copper chromium tantalum sulfide (CuCrTaS4) (Imma) was studied in r2SCAN meta-GGA, where its number of 3d electrons per copper atom in filled states equals 9.7, its mean energy of the filled copper 3d states measured from the Fermi level equals -2.83 eV, its number of 3d electrons per chromium atom in filled states equals 4.7, its mean energy of the filled chromium 3d states measured from the Fermi level equals -3.19 eV, its number of 5d electrons per tantalum atom in filled states equals 3.7 and its number of 3p electrons per sulfur atom in filled states equals 4.7.
Within r2SCAN meta-GGA, intermetallic Y3PdZn3 (Imm2) is found to have a number of 4d electrons per yttrium atom in filled states of 2.3, a mean energy of the filled yttrium 4d states measured from the Fermi level of -1.74 eV, a number of 4d electrons per palladium atom in filled states of 9.4, a mean energy of the filled palladium 4d states measured from the Fermi level of -3.46 eV, a number of 3d electrons per zinc atom in filled states of 9.9 and a mean energy of the filled zinc 3d states measured from the Fermi level of -7.28 eV.
Within r2SCAN meta-GGA, intermetallic YPd4Sn6 (I-42m) is found to have a number of 4d electrons per yttrium atom in filled states of 1.9, a mean energy of the filled yttrium 4d states measured from the Fermi level of -2.72 eV, a number of 4d electrons per palladium atom in filled states of 9.3, a mean energy of the filled palladium 4d states measured from the Fermi level of -3.90 eV, a number of 5s electrons per tin atom in filled states of 1.5 and a mean energy of the filled tin 5s states measured from the Fermi level of -7.62 eV.
thallium scandium vanadium selenide (Tl3Sc2VSe6) (C2/m) was studied in r²SCAN+rVV10, where its number of 4p electrons per selenium atom in filled states equals 4.7 and its mean energy of the filled selenium 4p states measured from the Fermi level equals -2.93 eV.
Within r²SCAN+rVV10, intermetallic SrAuBi2 (Cmcm) is found to have a number of 5d electrons per gold atom in filled states of 9.7, a mean energy of the filled gold 5d states measured from the Fermi level of -4.78 eV, a number of 6s electrons per bismuth atom in filled states of 1.9, a mean energy of the filled bismuth 6s states measured from the Fermi level of -11.01 eV, a number of 6p electrons per bismuth atom in filled states of 3.6 and a mean energy of the filled bismuth 6p states measured from the Fermi level of -2.85 eV.
intermetallic Ho8CoGa3 (P63mc) was studied in r2SCAN meta-GGA, where its number of 4p electrons per gallium atom in filled states equals 2.5 and its mean energy of the filled gallium 4p states measured from the Fermi level equals -1.88 eV.
Within r2SCAN meta-GGA, intermetallic NpNi4Hg (F-43m) is found to have a number of 6d electrons per neptunium atom in filled states of 3.4, a mean energy of the filled neptunium 6d states measured from the Fermi level of -3.28 eV, a number of 5f electrons per neptunium atom in filled states of 4.0, a mean energy of the filled neptunium 5f states measured from the Fermi level of -1.33 eV, a number of 3d electrons per nickel atom in filled states of 8.9 and a mean energy of the filled nickel 3d states measured from the Fermi level of -1.88 eV.
intermetallic Mg2ZrIr2 (Cmmm) was studied in r2SCAN meta-GGA, where its number of 4d electrons per zirconium atom in filled states equals 3.0, its mean energy of the filled zirconium 4d states measured from the Fermi level equals -3.48 eV, its number of 5d electrons per iridium atom in filled states equals 8.3 and its mean energy of the filled iridium 5d states measured from the Fermi level equals -2.98 eV.